Computed values

r2SCAN+U+rVV10 gives ScCuBa2O4 (space group No. 123) a largest principal value of the r2SCAN+U BTE lattice thermal conductivity tensor at 300 K of 4.78 W m-1 K-1. r2SCAN+U gives PbCu2O2 (space group C2/c) (temperature: 300) a largest principal value of the r2SCAN+U BTE lattice thermal conductivity tensor at 300 K of 3.38 W m-1 K-1, a r2SCAN+U BTE mean phonon thermal conductivity at 300 K neglecting phonon-isotope scattering of 2.86 W m-1 K-1, a r2SCAN+U BTE 4ph share of heat-carrying phonon scattering at T = 300 K of 20.6 %, a Λ50 (r2SCAN+U phonon BTE, 300 K) of 19.4 nm, a κL along a at 300 K (BTE, r2SCAN+U) of 2.76 W m-1 K-1 and a lattice contribution to the thermal conductivity along b at 300 K (Peierls–Boltzmann equation, r2SCAN with a Hubbard U correction) of 2.54 W m-1 K-1.